Computed values

With PBE, we obtain for Mg6S3Te2Se (space group P31m) a cell volume of 325.8 Å³ and a number of atoms in the cell of 12.
Calculations on the aluminum tungsten oxide Al₂WO₆ (space group P-31m, No. 162) with HSE06 yield a cell volume of 83.18 Å³ and a number of formula units Z of 1.
Calculations on the gadolinium tantalum niobium oxide Gd₂TaNbO₈ (space group P2, No. 3) with SevenNet-l3i5 (machine-learned potential) yield a cell volume of 155.7 Å³ and a number of atoms in the cell of 12.
Calculations on KVOBr3Cl (space group P1) with r²SCAN yield a cell volume of 188.6 Å³ and a number of formula units Z of 1.
Calculations on the ruthenium cobalt nickel silicide RuCo₂Ni₂Si₁₀ (space group I4mm, No. 107) with SevenNet-0 (machine-learned potential) yield a cell volume (Z = 2) of 405.7 Å³ and a volume per atom of 13.52 Å³.
With r²SCAN, we obtain for BaSr2MgO4 (space group Cmmm) a cell volume (16 atoms) of 256.8 Å³.
With rev-vdW-DF2, we obtain for SrHBr (space group P4/nmm) a cell volume of 130.0 Å³ and a number of formula units Z of 2.
With PBEsol, we obtain for NiCu3Al (space group I4mm) a cell volume (Z = 2) of 116.5 Å³.